Calculated properties

Tl3Y3PaS8 [R-3m]
functional: r2SCAN+rVV10
unit cell volume (hexagonal axes, Z = 3): 1245 Å³

Na4GaICl4 [C2/m]
functional: r2SCAN+rVV10
unit-cell volume: 497.8 Å³
number of formula units Z: 2

hexagonal Al$_{3}$ZnNb$_{2}$ [P6$_{3}$/mmc]
functional: DFT (r2SCAN)
conventional cell volume: 185.2 Å³
number of atoms in the cell: 12

monoclinic BiYRb$_{2}$Se$_{4}$ [P2/m]
functional: r2SCAN+rVV10
volume of the conventional unit cell: 247.4 Å³
number of formula units Z: 1
volume per atom: 30.92 Å³

ZrSiO4 [I-4m2]
functional: DFT (r2SCAN)
unit-cell volume (12 atoms): 136.9 Å³

hexagonal CuIO$_{3}$ [P6$_{3}$]
functional: MACE-MPA-0 (machine-learned potential)
remark: doubtful: it relaxed to a cell whose proportions differ from the given one's by over 8%
unit cell volume (10 atoms): 157.4 Å³
volume per atom: 15.74 Å³

Rh5Ni [P-3m1]
functional: optPBE-vdW
unit cell volume: 82.48 Å³
number of atoms in the cell: 6

monoclinic GeP [C2/m]
functional: DFT (r2SCAN)
unit cell volume: 546.5 Å³
number of formula units Z: 12